Calculated properties

r2SCAN run on LaNiCuZn in R3m finished: unscreened plasma energy of free electrons = 4.61 eV, least unscreened plasma energy over polarisations = 3.31 eV, lowest plasmon = 12.14 eV, plasmonic quality −ε1/ε2 at 633 nm = 0.38, sunlight absorbed by an opaque piece = 37 %, daylight through a 10 nm film = 29 %
r2SCAN run on Mn3Al2Si3 in P-1, (010) surface, ending in Si over MnAl2 finished: tensile surface stress averaged over directions = 1.5 N/m
r2SCAN+rVV10 with HSE06 band edges run on copper(I) tetrabromoaluminate (CuAlBr4) in P-42c, aluminum-on-copper antisite (AlCu), assuming phase equilibrium with the bulk decomposition products (remark: further charges may be stable) finished: formation energy with Fermi level in mid gap = 3.82 eV
r2SCAN run on GeNb2O6 in Cc finished: hole Frohlich coupling = 3.14, hole polaron binding = 258 meV, mean longitudinal polar phonon = 79 meV
PET-OMat-S+D3(BJ) (machine-learned potential) run on InGa3Se3S in Pm, isolated sheet, layer number N = 1 finished: cleavage energy = 0.32 J/m²
DD-RSH-CAM run on Li5TaO5 in C2/m, substitutional cobalt on the lithium site (CoLi), Wyck. 4i, x/a = 0.29, y/b = 0, z/c = 0.15 (remark: further charges may be stable) finished: transition level above valence band (+4/+2) = 0.30 eV, transition level below conduction band (+4/+2) = 7.00 eV, transition level above valence band (+2/+1) = 2.65 eV, transition level below conduction band (+2/+1) = 4.65 eV, transition level above valence band (+1/-1) = 6.40 eV, transition level below conduction band (+1/-1) = 0.90 eV
r2SCAN+rVV10 run on Rb2Te2 in P-62m finished: density = 3.79 g/cm³, energy above competing phases = 31 meV/atom, cohesive energy = 2.67 eV/atom
HSE06 run on KDP-type ADA finished: computed least direct gap = 6.45 eV
r2SCAN run on potassium calcium carbonate fluoride (KCa(CO3)F) in P-6m2 finished: elastic constant (C11) = 110 GPa, elastic constant (C12) = 37.1 GPa, elastic constant (C13) = 29.5 GPa, elastic constant (C33) = 123 GPa, elastic constant (C44) = 22.1 GPa
r2SCAN shifted to the HSE06 gap run on NaLi2SiF8 in P2/m finished: refractive index at long wavelengths = 1.40, electronic permittivity = 1.96, refractive index at 589 nm = 1.41, birefringence at long wavelengths = 0.165, birefringence at 589 nm = 0.191, Abbe number = 36
r2SCAN run on Nb3GaSi in Cmmm finished: states at the Fermi level = 0.35 per eV per atom
r2SCAN run on Sc3PTe2 in C2/c finished: states at Fermi level with spin-orbit coupling = 0.60 per eV per atom